- rhombohedral TiSiC2 [#160], +1% strain applied along the [0001] axis: GGA-PBE strain energy E_s 1.148 meV/atom, uniaxial tensile stress (negative in compression) 3.174 GPa